{"formula": "TiTaInC", "sg": "P-6m2", "xc": "PET-OMAD-S (machine-learned potential)", "elastic stiffness constant C44 [GPa]": 94.20, "Hill-averaged Poisson ratio": 0.238, "isotropic aggregate VP [km s⁻¹]": 5.208, "polycrystalline transverse sound velocity [km s⁻¹]": 3.052, "elastic-constant Debye temperature TD [K]": 409.3}
{"formula": "CoNiCu2", "sg": "#10", "xc": "DFT-PBEsol", "near-Fermi-level density of states (DOS, window half-width ≈ 0.4 eV) [states/eV per atom]": 1.007, "near-EF spin polarization [%]": -57.89, "polycrystalline shear modulus in the Voigt-Reuss-Hill approximation [GPa]": 82.83, "E_VRH [GPa]": 218.1, "largest single-site spin moment (m_max) [μB]": 1.547, "Hill-averaged Poisson ratio": 0.317}